Calculated properties

Cr2Te3 (space group R-3) was studied in PET-OMat-S (machine-learned potential), where its volume of the conventional unit cell (hexagonal axes, Z = 6) equals 759.9 Å³.
CoFeO₂(OH)₂ (space group C2/m, No. 12) was studied in r2SCAN+rVV10, where its cell volume V equals 132.3 Å³ and its number of formula units Z equals 2.
Within HSE, Nb₃Ru (space group P4/mmm, No. 123) is found to have a unit-cell volume of 66.58 Å³, a number of formula units Z of 1 and a volume per atom of 16.65 Å³.
Within PBE+U, V₃MnO₄F₄ (space group Ama2, No. 40) is found to have a cell volume V (Z = 4) of 554.9 Å³.
Within GGA-PBEsol, KZr₃O₆ (space group Cm, No. 8) is found to have a unit cell volume of 265.0 Å³ and a number of atoms in the cell of 20.
Within GGA-PBEsol, ordered Hf₀.₅Ti₀.₅O₂ (space group I4₁/amd, No. 141) is found to have a unit cell volume of 289.2 Å³ and a number of atoms in the cell of 24.
Within GGA-PBEsol, Sr₄Au₃Sb (space group I4/mmm, No. 139) is found to have a volume of the conventional unit cell of 446.8 Å³ and a number of formula units Z of 2.
CsLiZnF₄ (space group P4/mmm, No. 123) was studied in r2SCAN+rVV10, where its unit-cell volume equals 110.3 Å³ and its number of formula units Z equals 1.
Within GGA-PBEsol, Ga2B2N2SbAs (space group Cm) is found to have a volume of the conventional unit cell of 220.4 Å³, a number of atoms in the cell of 16 and a volume per atom of 13.78 Å³.
Within PET-OMat-S (machine-learned potential), NaAg2BiBrCl5 (space group P1) is found to have a cell volume V of 280.9 Å³, a number of atoms in the cell of 10 and a volume per atom of 28.09 Å³.
Ca₂CdO₃ (space group P3̄m1, No. 164) was studied in SevenNet-0 (machine-learned potential), where its volume of the conventional unit cell equals 83.86 Å³, its number of formula units Z equals 1 and its volume per atom equals 13.98 Å³.
AgCuZnPbSe4 (space group I-4) was studied in GGA-PBEsol, where its volume of the conventional unit cell equals 397.1 Å³ and its number of atoms in the cell equals 16.
AlAu3 (space group Pm-3m) was studied in HSE, where its unit cell volume (Z = 1) equals 67.38 Å³ and its volume per atom equals 16.85 Å³.
Within GGA-PBEsol, Li₂HgGeTe₄ (space group I4̄2m, No. 121) is found to have a volume of the unit cell of 483.4 Å³, a number of formula units Z of 2 and a volume per atom of 30.22 Å³.
NaLiTe (space group Pnma) was studied in r2SCAN+rVV10, where its unit-cell volume equals 289.2 Å³ and its number of formula units Z equals 4.
Within r²SCAN, B2PN (space group P-4m2) is found to have a unit-cell volume of 34.83 Å³ and a number of formula units Z of 1.
YLuZrP₃ (space group Cmcm, No. 63) was studied in r2SCAN+SOC, where its unit cell volume (Z = 4) equals 493.4 Å³.
Within PET-OMat-S (machine-learned potential), Fe3CoPt2 (space group P2/m) is found to have a volume of the unit cell of 79.04 Å³ and a number of formula units Z of 1.
In₄Ga₂As₃Sb₃ (space group P3m1, No. 156) was studied in PET-OMat-S (machine-learned potential), where its cell volume V equals 373.9 Å³, its number of formula units Z equals 1 and its volume per atom equals 31.16 Å³.
Ga4Se3S (space group P3m1) was studied in PBEsol+D3, where its volume of the conventional unit cell (8 atoms) equals 183.8 Å³.
SiC (space group P3m1) was studied in r2SCANh, where its cell volume (8 atoms) equals 84.76 Å³ and its volume per atom equals 10.59 Å³.
Hf₂TiSe₆ (space group C2/m, No. 12) was studied in rVV10, where its unit cell volume (Z = 2) equals 456.7 Å³ and its volume per atom equals 25.37 Å³.
Within r²SCAN, CaNpNi₈B₂ (space group P6/mmm, No. 191) is found to have a unit cell volume (12 atoms) of 145.2 Å³ and a volume per atom of 12.10 Å³.
Within OFR2, CdSb-type zinc monoantimonide is found to have a cell volume V of 379.2 Å³, a number of formula units Z of 8 and a volume per atom of 23.70 Å³.
MgZrS₃ (space group P1, No. 1) was studied in AM05, where its cell volume V equals 217.8 Å³ and its number of atoms in the cell equals 10.
Within BLYP, bixbyite indium oxide is found to have a unit cell volume of 1125 Å³ and a number of atoms in the cell of 80.
Within SevenNet-0 (machine-learned potential), Hf₂TiIrO₈ (space group Cmm2, No. 35) is found to have a unit-cell volume of 285.3 Å³ and a number of atoms in the cell of 24.
Within PET-OMat-S (machine-learned potential), selenium (Se) (space group C2/m, No. 12) is found to have a conventional cell volume (6 atoms) of 143.4 Å³.
Within PET-MAD-S 1.6 (machine-learned potential), Ag₂CuSn (space group Pmm2, No. 25) is found to have a unit-cell volume of 138.3 Å³ and a number of formula units Z of 2.
Within r²SCAN, CdNi₂ (space group Pnma, No. 62) is found to have a cell volume V (Z = 4) of 158.8 Å³ and a volume per atom of 13.23 Å³.
Within GGA-PBEsol, Rb₂Pb₂PAs (space group P3m1, No. 156) is found to have a unit cell volume of 201.3 Å³, a number of formula units Z of 1 and a volume per atom of 33.54 Å³.
CaSbAsO₆ (space group P312, No. 149) was studied in MACE-MPA-0+D3(BJ) (machine-learned potential), where its unit-cell volume equals 113.2 Å³ and its number of atoms in the cell equals 9.